Simulation summary

Within r2SCAN+rVV10, K3TlPu2Se6 (C2/m) is found to have an effective mass of holes at 11° to the a-axis of 1.6 m0, a hole effective mass along the b axis of 2.5 m0 and a hole effective mass at 11° from the normal to the ab plane of 12 m0. Within r2SCAN+U, triclinic magnesium cobalt pyrophosphate (P1̄, No. 2) is found to have an effective mass of holes at 19° to the a-axis of 16 m0 and a hole effective mass at 22° from [011̄] of 36 m0. Within DFT-r2SCAN, SrPtO3 (P63mc) is found to have a hole effective mass mh* in the (001) plane of 4.3 m0 and a mh* (∥ c) of 1.2 m0. tetragonal K₃NO₃ (I4cm, No. 108) was studied in DFT-r2SCAN, where its hole effective mass mh* in the (001) plane equals 9.1 m0 and its mh* (∥ c) equals 0.81 m0. high-pressure δ-vanadium pentoxide was studied in DFT-r2SCAN, where its hole effective mass along the b axis equals 1.7 m0, its effective mass of holes at 27° to the a-axis equals 2.1 m0 and its hole effective mass at 27° from the normal to the ab plane equals 4.3 m0. monoclinic Cs₂S₇Sb₄ (P2₁/c, No. 14) was studied in r2SCAN+rVV10, where its hole effective mass along the b axis equals 1.3 m0, its mh* (∥ c) equals 2.9 m0 and its effective mass of holes normal to the (100) plane equals 12 m0. Within r2SCAN+rVV10, monoclinic C₁₀H₁₀N₄O₆Zn (P2₁/c, No. 14) is found to have an effective mass of holes at 3° to the a-axis of 14 m0 and a hole effective mass along the b axis of 35 m0. TlErCr2O8 (P-3m1) was studied in DFT-r2SCAN, where its hole effective mass mh* in the (001) plane equals 3.3 m0 and its mh* (∥ c) equals 3.7 m0. rhombohedral lanthanum lutetium oxide (R3̄c, No. 167) was studied in DFT-r2SCAN, where its hole effective mass mh* in the (001) plane equals 1.5 m0 and its mh* (∥ c) equals 0.91 m0. Within r2SCAN+rVV10, rhombohedral KSTeY (R3m, No. 160) is found to have a hole effective mass mh* in the (001) plane of 0.47 m0 and a mh* (∥ c) of 4.1 m0. monoclinic Ag₂BiF₈Zn (P2/m, No. 10) was studied in DFT-r2SCAN, where its hole effective mass at 11° from the normal to the ab plane equals 4.5 m0, its hole effective mass along the b axis equals 8.8 m0 and its effective mass of holes at 11° to the a-axis equals 20 m0. Within r2SCAN+rVV10, orthorhombic CsMgS₃Sc (Cmcm, No. 63) is found to have a mh* (∥ c) of 1.5 m0, a mh* along a of 1.7 m0 and a hole effective mass along the b axis of 2.7 m0. orthorhombic Ca₂MgO₃ (Immm, No. 71) was studied in DFT-r2SCAN, where its hole effective mass along the b axis equals 0.91 m0, its mh* (∥ c) equals 2.3 m0 and its mh* along a equals 2.5 m0. monoclinic As₂O₈SrZr (C2/m, No. 12) was studied in DFT-r2SCAN, where its hole effective mass along the b axis equals 1.9 m0 and its hole mass 15° off the c-axis equals 13 m0. Within r2SCAN+U, orthorhombic Mn₂O₅Pb₂ (Pnma, No. 62) is found to have a hole effective mass along the b axis of 1.9 m0 and a mh* along a of 2.3 m0. Within DFT-r2SCAN, NaAuS3 (C2/c) is found to have an effective mass of holes at 8° to the a-axis of 0.62 m0, a hole effective mass at 8° from the normal to the ab plane of 1.9 m0 and a hole effective mass along the b axis of 4.5 m0. Within r2SCAN+rVV10, triclinic C₃₀H₂₄Cl₂CuN₄O₂ (P1̄, No. 2) is found to have a hole effective mass at 8° from [101] of 4.5 m0 and a hole effective mass at 3° from [101̄] of 8.5 m0. Within r2SCAN+rVV10, trigonal Al₂Mg₂SSe₄ (P3̄m1, No. 164) is found to have a hole effective mass mh* in the (001) plane of 1.1 m0. Within r2SCAN+U, monoclinic Mn₂Na₂O₆Pd (C2/m, No. 12) is found to have an effective mass of holes at 3° to the a-axis of 4.5 m0, a hole effective mass along the b axis of 20 m0 and a hole effective mass at 3° from the normal to the ab plane of 24 m0. Within r2SCAN+rVV10, C10H10O4 (P-1) is found to have an effective mass of holes at 4° to the a-axis of 1.7 m0, an effective mass of holes at 17° to the b-axis of 12 m0 and a hole effective mass at 15° from the normal to the ab plane of 20 m0. YBr (R-3m) was studied in r2SCAN+rVV10, where its hole effective mass mh* in the (001) plane equals 4.2 m0 and its mh* (∥ c) equals 0.94 m0. Within r2SCAN+rVV10, triclinic Cl₆TaTe₂ (P1̄, No. 2) is found to have an effective mass of holes at 3° to the a-axis of 0.47 m0 and an effective mass of holes at 3° to the b-axis of 9.4 m0. Within DFT-r2SCAN, NaIn(CO3)2 (R-3) is found to have a hole effective mass mh* in the (001) plane of 3.2 m0. Within DFT-r2SCAN, Fr2TlF5 (P4/mmm) is found to have a hole effective mass mh* in the (001) plane of 7.8 m0. Within r2SCAN+rVV10, orthorhombic Cs₈Sb₂Te (Immm, No. 71) is found to have a hole effective mass along the b axis of 1.2 m0, a mh* along a of 1.4 m0 and a mh* (∥ c) of 4.3 m0. trigonal As₄Cu₂Mg₂Sr₃ (P3̄m1, No. 164) was studied in DFT-r2SCAN, where its hole effective mass mh* in the (001) plane equals 0.21 m0 and its mh* (∥ c) equals 18 m0. Within r2SCAN+rVV10, triclinic C₁₈H₂₆CuN₄O₄S₂ (P1̄, No. 2) is found to have an effective mass of holes at 2° to the a-axis of 23 m0. trigonal Cl₆CsTlW (P312, No. 149) was studied in r2SCAN+U+rVV10, where its hole effective mass mh* in the (001) plane equals 1.9 m0. KSrAs (Pnma) was studied in r2SCAN+rVV10, where its hole effective mass along the b axis equals 2.5 m0, its mh* (∥ c) equals 3.7 m0 and its mh* along a equals 7.4 m0. Within r2SCAN+U, SrLaFeVO6 (P1) is found to have a hole effective mass at 3° from [11̄0] of 5.1 m0 and a hole effective mass at 3° from the normal to the ab plane of 36 m0. Within r2SCAN+rVV10, RbCu2TaSe4 (Ama2) is found to have a mh* along a of 0.61 m0, a mh* (∥ c) of 2.8 m0 and a hole effective mass along the b axis of 2.9 m0. Within DFT-r2SCAN, orthorhombic O₄Te₃Y₄ (Amm2, No. 38) is found to have a hole effective mass along the b axis of 0.22 m0, a mh* along a of 0.56 m0 and a mh* (∥ c) of 2.0 m0.